Computed values

compound; space group; theory; unit-cell parameter a [Å]; unit-cell parameter b [Å]; unit-cell parameter c [Å]; crystal density [g/cm^3]; average nearest-neighbor distance ⟨d_NN⟩ [Å]
Cs2SICl3Br2; Fmm2; r²SCAN; 10.83; 10.98; 10.42; 3.702; 2.745